Formula	Space group	Method	Result
TiVRhPt	Pmmm	r2SCAN	unit-cell volume (4 atoms) 57.29 Å³
Mg3Mn2N4	C2/m	HSE06	unit cell volume 194.4 Å³; number of formula units Z 2
Ta3NbMo2	P4/mmm	SCAN	unit cell volume 100.8 Å³; number of formula units Z 1
CsLiCrO4	F-43m	r2SCAN+rVV10	unit cell volume (Z = 4) 525.2 Å³
W2CTa	R-3m	r2SCAN	unit cell volume (hexagonal axes) 168.5 Å³; number of formula units Z 3
HgPt5Pd2	I4/mmm	HSE06	conventional cell volume 249.3 Å³; number of atoms in the cell 16
Fe2PtPd	Pmmm	PBEsol	unit-cell volume (4 atoms) 53.25 Å³
CsSrGaS3	Cmcm	r2SCAN+rVV10	unit cell volume (Z = 4) 721.2 Å³